DFT results

formula & method & remark & result \\
\hline
amorphous HfO2–SiO2 (61 mol% HfO2, 39 mol% SiO2) & r2SCAN with HSE06's shift & a learned potential made the glass & calculated Tauc band gap 5.913 eV; refractive index n at λ = 633 nm 1.873 \\
amorphous Ge39Sb10Te51 (at.%) & r2SCAN with HSE06's shift & a learned potential made the glass; this method failed a lab check: Tauc gap, between like materials & calculated Tauc band gap 0.413 eV \\
amorphous Si0.65Sr0.35O0.52N0.75 & r2SCAN with HSE06's shift & a learned potential made the glass & calculated Tauc band gap 4.277 eV; refractive index n at λ = 633 nm 1.872 \\
amorphous Zr63Bi26Nb6Ta5 oxide & r2SCAN with HSE06's shift & a learned potential made the glass & calculated Tauc band gap 4.024 eV; refractive index n at λ = 633 nm 2.275 \\
amorphous Y0.73Si0.15Zr0.12O1.05N0.39 & r2SCAN with HSE06's shift & a learned potential made the glass & calculated Tauc band gap 3.848 eV; refractive index n at λ = 633 nm 2.125 \\
amorphous Si35Al26Ca23B16 oxide & r2SCAN with HSE06's shift & a learned potential made the glass & calculated Tauc band gap 6.645 eV; refractive index n at λ = 633 nm 1.582 \\
amorphous Si81Al19 oxide & r2SCAN with HSE06's shift & a learned potential made the glass & calculated Tauc band gap 7.013 eV; refractive index n at λ = 633 nm 1.484 \\
amorphous Al0.63Hf0.25Si0.12O0.84N0.56 & r2SCAN with HSE06's shift & a learned potential made the glass & calculated Tauc band gap 4.259 eV; refractive index n at λ = 633 nm 1.990 \\